When Cd6S5Se (P-4m2, no. 115) is calculated with rev-vdW-DF2, the volume of the conventional unit cell (Z = 1) is 313.1 Å³. We ran r²SCAN+rVV10 on SbI3 (antimony(III) iodide) (Pnma, no. 62) and found that its volume of the conventional unit cell (Z = 4) is 665.9 Å³ and its volume per atom is 41.62 Å³. When Pb2GeBr6 (P-31m, no. 162) is calculated with vdW-DF2, the volume of the conventional unit cell (Z = 1) is 336.8 Å³. We ran r²SCAN+rVV10 on BeSi3B21As3 (Cm, no. 8) and found that its volume of the conventional unit cell is 559.4 Å³ and its number of atoms in the cell is 56. We ran GGA-PBEsol on Ge3As4 (P-43m) and found that its volume of the conventional unit cell (Z = 1) is 158.8 Å³. We ran r²SCAN on Pr3Nb2N6 (I4/mmm, no. 139) and found that its volume of the conventional unit cell (22 atoms) is 328.0 Å³. When W2MoS3Se3 (Cm, no. 8) is calculated with LDA, the volume of the conventional unit cell (18 atoms) is 329.9 Å³. When LiSr4CuO4(CO3)2 (I-42m, no. 121) is calculated with r²SCAN, the volume of the conventional unit cell (36 atoms) is 445.3 Å³.